When LuBi [P-6m2] (temperature: 600, bands: hse06, doping: 20) is calculated with Boltzmann transport in two models of scattering (r2SCAN's bands fitted to HSE06's, without spin-orbit coupling), the two-signed Seebeck coefficient at 600 K is 36 μV/K.